Simulation summary

InAs(110) contacted by MoSi2 was studied in r2SCAN with HSE06 band edges (remark: this method failed a lab check: a barrier's change between two contacts on one III–V crystal; this method failed a lab check: a barrier's change between two nitrides or other such compounds on Si or Ge), where its electron Schottky barrier equals -0.574 eV and its hole Schottky barrier equals 0.823 eV.